Cs4PdP2Se8 in P21/c / r2SCAN+rVV10 / mean Bader charge (Cs) 0.81 e / mean Bader charge (Pd) 0.16 e / mean Bader charge (P) 0.56 e / mean Bader charge (Se) -0.56 e
FePt9Zn2 in P4/mmm / r²SCAN / mean Bader charge (Fe) 1.06 e / mean Bader charge (Pt) -0.30 e / mean Bader charge (Zn) 0.80 e
Ti6VBi in Amm2 / r²SCAN / field gradient Vzz (V) -2.77 ×10²¹ V/m² / field gradient's asymmetry (V) 0.53 / quadrupole coupling size (V) 3.48 MHz / highest NQR line (V) 0.724 MHz / field gradient Vzz (Bi) -4.19 ×10²¹ V/m² / field gradient's asymmetry (Bi) 0.54
PbSiP2 in I-42d / HISS / computed smallest direct gap 0.937 eV
Ba3SrO3 in Pmmn / r²SCAN / magnetic moment 0.0 μB/atom
YTiO3F in C2/m / r²SCAN / shear modulus 43 GPa / Young's modulus 111 GPa
U3Si2 in P4/mbm / r²SCAN / mean Bader charge (U) 0.82 e / mean Bader charge (Si) -1.22 e
CdS in P42/mnm, for T = 300 K / r2SCAN+rVV10 / frequency below which heat is carried in 100 nm grains (50%) 45 cm-1 / frequency below which heat is carried in 100 nm grains (90%) 124 cm-1
Bi2SeS2 in R-3m / r2SCAN+rVV10 / volume 27 Å³/atom
Ca2GaN in Cmcm / r²SCAN / shear modulus 34 GPa / Young's modulus 83 GPa
Sc2WB6 in R-3m / r²SCAN / density 6.75 g/cm³ / energy above competing phases -104 meV/atom / cohesive energy 6.76 eV/atom / states at Fermi level 0.08 per eV per atom
La2Pt6Ga in C2/m / r²SCAN / elastic constant (C46) -2.9 GPa
CaZnGa2Al in I-4m2 / r²SCAN / nearest neighbours (Ga–Ga) 2.47 Å / nearest neighbours (Ga–Al) 2.58 Å / nearest neighbours (Zn–Ga) 2.58 Å / nearest neighbours (Ca–Ga) 3.19 Å
AgAlSeS in Cc, for T = 300 K / r²SCAN / lattice thermal conductivity 0.84 W/(m K) / isotopically pure lattice thermal conductivity 0.84 W/(m K) / lattice thermal conductivity in 100 nm grains 0.68 W/(m K) / lattice thermal diffusivity 0.51 mm²/s / isochoric heat capacity 1.64 MJ/(m³ K) / heat capacity weighted anharmonic linewidth percent of frequency 4.5
SnSi4C5 in R3m / r²SCAN / lowest optical phonon at the zone centre (negative if imaginary) 105.0 cm⁻¹ / lattice thermal conductivity across the c axis at 300 K 174.4 W/(m K)
LaSc5Al4 in P4/mmm / r²SCAN / bulk modulus 63 GPa